Simulation summary

Calculations on RbKPuO$_{4}$ (Cmcm) with HSE06 yield a computed bandgap energy of 2.52 eV.
Calculations on gamma′-Cu$_{3}$Al with r2SCAN yield a computed bandgap energy of 0.00 eV.
With HSE06, we obtain for C5H4LiNO3S (P-1) a computed bandgap energy of 5.21 eV.
Calculations on C6H4BO2Br (C2/c) with HSE06 yield a computed bandgap energy of 4.55 eV.
With HSE06, we obtain for K2MnBr4 (I4/mmm) (remark: not the ground state) a computed bandgap energy of 3.66 eV.
With HSE06, we obtain for Ca2MgAsN (P4/mmm) a computed bandgap energy of 0.06 eV.
With r2SCAN, we obtain for Zr6VRu5 (Immm) a computed bandgap energy of 0.00 eV.
With HSE06, we obtain for Hf$_{2}$OsPdP$_{2}$ (P$\bar{4}$m2) a computed bandgap energy of 0.70 eV.
Calculations on ordered ZrS$_{0.5}$Se$_{1.25}$Te$_{0.25}$ (P3m1) with sX-LDA yield a computed bandgap energy of 0.00 eV.
Calculations on Ni$_{3}$AuSn$_{2}$ (P6$_{3}$/mmc) (+1.5% (0001) biaxial strain) with LAK yield a computed bandgap energy of 0.00 eV.
Calculations on ordered ScGa$_{0.8}$Al$_{0.2}$ (P4/mmm) with r2SCAN yield a computed bandgap energy of 0.00 eV.
With PBEsol, we obtain for Nb$_{2}$W$_{3}$Ta$_{4}$ (P$\bar{3}$m1) (at the lattice parameters of Nb$_{2}$W$_{3}$Mo$_{4}$) a computed bandgap energy of 0.00 eV.